Simulation summary

formula	space group	method	remark	calculated band-gap energy [eV]	experimental value
PdZn₂PtLa₄	Pmm2, orthorhombic	HSE12s	-	0.0	-
double perovskite FeMn₂SbO₆	-	r²SCAN+U	-	1.8	-
Pa₂LiNa₃S₆	C2/m, monoclinic	DFT (r2SCAN)	-	0.8	-
W₂TaN₃	Cm, monoclinic	DFT-PBEsol	-	0.0	-
Pb₄Sr₂TeSe₅	C2, monoclinic	HSE12s	-	1.7	-
C₂H₁₀N₂Nd₂O₁₆S₄	P1̄, triclinic	hybrid DFT (HSE06)	4f levels left out	7.7	-
SnCs₂O₁₂H₆	P3̄, trigonal	r²SCAN+rVV10	-	3.5	-
TaZrSi₂	P2₁/m, monoclinic	DFT (r2SCAN)	-	0.0	-
Fr2KEuF6	Fm-3m	hybrid DFT (HSE06)	-	5.3	-
BeNaAs	P6₃/mmc, hexagonal	DFT (r2SCAN)	-	1.7	-
AuNaC₂	P4/mmm, tetragonal	hybrid DFT (HSE06)	-	1.7	-
cadmoselite (CdSe)	-	hybrid DFT (HSE06)	-	1.6	band gap 1.7 eV (300 K)